We ran rigid-ion Morse (force field) on SnGeO4 (Pmn21) and found that its cell volume is 127.7 Å³, its number of formula units Z is 2 and its volume per atom is 10.64 Å³. We ran SevenNet-0 (machine-learned potential) on SrPdAu4 (F-43m) and found that its unit cell volume (Z = 4) is 500.6 Å³. When MoPtAl2 (P4/mmm) is calculated with SevenNet-l3i5 (machine-learned potential), the cell volume is 60.01 Å³, the number of atoms in the cell is 4 and the volume per atom is 15.00 Å³. We ran PET-OMat-S (machine-learned potential) on Zr2Al (I4/mcm) and found that its unit cell volume is 252.2 Å³, its number of atoms in the cell is 12 and its volume per atom is 21.02 Å³. When Fr4Mg2Se3S (Cm) is calculated with MS-PBEl, the unit cell volume is 798.2 Å³ and the number of formula units Z is 2. We ran optB88-vdW on Pd5In (P-62m) and found that its volume of the conventional unit cell is 95.98 Å³ and its number of formula units Z is 1. When ZrMn2 (Fd-3m) is calculated with DFT-r2SCAN, the volume of the conventional unit cell is 396.0 Å³ and the number of formula units Z is 8. We ran r2SCAN+U on Rb3Co3F14 (P-1) and found that its unit cell volume is 299.8 Å³ and its number of atoms in the cell is 20. We ran DFT-PBEsol on eta-AuSn4 (Ccce) and found that its cell volume V (20 atoms) is 495.9 Å³. We ran MACE-MPA-0+D3(BJ) (machine-learned potential) on Mg3Zn5O8 (Pm) and found that its conventional cell volume is 192.4 Å³ and its number of formula units Z is 1. When CeTiO3Cl (C2/m) is calculated with r2SCAN+U, the unit cell volume (24 atoms) is 391.0 Å³ and the volume per atom is 16.29 Å³. When Fe3Ge (Pm-3m) is calculated with DFT-r2SCAN, the unit cell volume is 49.16 Å³ and the number of atoms in the cell is 4. When CdZnSn2Sb4 (I-4) is calculated with vdW-DF-cx, the volume of the conventional unit cell is 525.8 Å³ and the number of atoms in the cell is 16. When HgUO4 (Cmmm) is calculated with DFT-r2SCAN, the unit-cell volume (12 atoms) is 186.2 Å³. When SnSi5 (P3m1) is calculated with DFT-PBEsol, the volume of the unit cell (6 atoms) is 133.1 Å³. We ran MACE-MPA-0+D3(BJ) (machine-learned potential) on InGaAl2P4 (Pmm2) and found that its unit cell volume is 172.4 Å³ and its number of formula units Z is 1.